First-principles data

* bixbyite Y2O3, Ge–Zr defect pair (Ge(Y)–Zr(Y)): DFT-HSE06 (remark: shallow levels aren't counted) highest stable charge 2 e, lowest stable charge -2 e
* C2H3CuN4S (P21/c): r2SCAN+rVV10 electron mass (along b) 2.9 m_e, electron mass (at 12° from a) 3.1 m_e, electron mass (at 12° from the normal to the ab plane) 23 m_e
* ordered Rb0.75Na0.25I2 (#8): PET-OMAD-S (machine-learned potential) energy of formation -1.1 eV/atom
* Cs2LiYbI6 (#225): DFT-HSE06 sizes of the largest moments within atomic spheres (Yb) 0.96 μB